{"compound": "K2Fe2O(BO3)2", "space_group": "P321", "method": "derived from displacements and Berry phases for the dielectric response (r2SCAN+U)", "mean infrared-active phonon frequency [cm-1]": 82}